DFT results

Within harmonic phonons in HSE06 (as a correction to r2SCAN's), NpBa2LiO6 (space group I4/m) (element: Np) is found to have a lowest HSE06 optical phonon frequency at Γ (negative if imaginary) of 35 1/cm, a highest Γ-point phonon frequency without LO-TO splitting (HSE06) of 761 1/cm, a minimum phonon frequency over cell-doubling q-points from HSE06 (negative values denote imaginary frequencies) of 44 1/cm, a wavenumber of the largest imaginary mode at the HSE06 level (written as negative, 0 if absent) of 0 1/cm, a highest phonon wavenumber from the HSE06 hybrid functional of 761 1/cm and a ⟨ω_ph⟩ (HSE06) of 270 1/cm.